Simulation summary

| Crystal | Space group | Theory | Result | expt. |
|---|---|---|---|---|
| monoclinic MnAgK2Cl6 | C2/m, no. 12 | r²SCAN+U+rVV10 | energy above hull 4 meV/atom; states at Fermi level 0.12 per eV per atom; unenhanced Sommerfeld coefficient 2.8 mJ/(mol K²); density 3.06 g/cm³ | - |
| tetragonal AlGaAu2La | P4/nmm, no. 129 | r2SCAN | energy above hull 10 meV/atom; cohesive energy 4.24 eV/atom; states at Fermi level 0.53 per eV per atom; unenhanced Sommerfeld coefficient 6.20 mJ/(mol K²); density 10.04 g/cm³; formation energy with spin-orbit coupling -0.825 eV/atom | - |
| monoclinic In2Zn2Ba3 | C2/m, no. 12 | r2SCAN | energy above hull 59 meV/atom; cohesive energy 2.35 eV/atom; states at Fermi level 0.54 per eV per atom; unenhanced Sommerfeld coefficient 8.96 mJ/(mol K²); density 5.19 g/cm³ | - |
| HfFe2P2 | I4/mmm | r2SCAN | energy above hull 64 meV/atom; cohesive energy 5.22 eV/atom; states at Fermi level 0.39 per eV per atom; unenhanced Sommerfeld coefficient 4.60 mJ/(mol K²); density 9.43 g/cm³; formation energy with spin-orbit coupling -0.720 eV/atom | - |
| trigonal Pt2MgSrSi2 | P-3m1, no. 164 | r2SCAN | energy above hull 33 meV/atom; cohesive energy 4.94 eV/atom; states at Fermi level 0.35 per eV per atom; unenhanced Sommerfeld coefficient 4.92 mJ/(mol K²); density 8.04 g/cm³; formation energy with spin-orbit coupling -0.887 eV/atom | - |
| tetragonal RhMoZrHf | P4mm, no. 99 | r2SCAN | energy above hull 37 meV/atom; cohesive energy 6.28 eV/atom; states at Fermi level 0.81 per eV per atom; unenhanced Sommerfeld coefficient 7.64 mJ/(mol K²); density 10.9 g/cm³; formation energy with spin-orbit coupling -0.501 eV/atom | - |
| tetragonal Al3RhRu2 | P4/mmm, no. 123 | r2SCAN | energy above hull 13 meV/atom; cohesive energy 5.69 eV/atom; states at Fermi level 0.61 per eV per atom; unenhanced Sommerfeld coefficient 8.58 mJ/(mol K²); density 8.07 g/cm³ | - |
| orthorhombic V4O9 | Pnma, no. 62 | r²SCAN+U | energy above hull 9 meV/atom; states at Fermi level 0.10 per eV per atom; unenhanced Sommerfeld coefficient 3.0 mJ/(mol K²); density 3.82 g/cm³ | density 3.77 g/cm³ (orthorhombic, X-ray density) |